DFT results

Formula  Symmetry  Theory  Result
MoCuO3  P-1  r2SCAN+U  unit cell volume (Z = 2) 114.5 Å³
Cu4Ru4Ti7  I4/mmm  GGA-PBE  unit cell volume 429.9 Å³; number of atoms in the cell 30
U4B3C5  Pmm2  r²SCAN  unit cell volume (12 atoms) 139.1 Å³; volume per atom 11.59 Å³
NiNb3  Pm-3n  r²SCAN  unit cell volume (Z = 2) 130.3 Å³
Ni2Cu3Ag3  P-6m2  PET-OMat-S (machine-learned potential)  unit cell volume 117.7 Å³; number of atoms in the cell 8
Nb2HfBa3O9  P4/mmm  GGA-PBEsol  unit cell volume 206.2 Å³; number of formula units Z 1
SnGaCo  F-43m  r2SCAN+rVV10  unit cell volume 200.8 Å³; number of atoms in the cell 12
HfLaN2  R-3m  r²SCAN  unit cell volume (hexagonal axes) 171.7 Å³; number of formula units Z 3
MnRbSb  P4/nmm  r2SCAN+rVV10  unit cell volume 186.1 Å³; number of formula units Z 2
Sr3Ni3Ga4  R3m  r²SCAN  unit cell volume (hexagonal axes) 638.7 Å³; number of formula units Z 3
WTeO6  Cmmm  PET-OMat-S (machine-learned potential)  unit cell volume 731.3 Å³; number of formula units Z 6
PtTiTe4  P-3m1  rev-vdW-DF2  unit cell volume (Z = 2) 316.8 Å³